When GeH4I3N [R3] is calculated with rev-vdW-DF2 (remark: doubtful: it relaxed to a cell whose proportions differ from the given one's by over 8%), the imaginary refractive index (193 nm) is 1.543.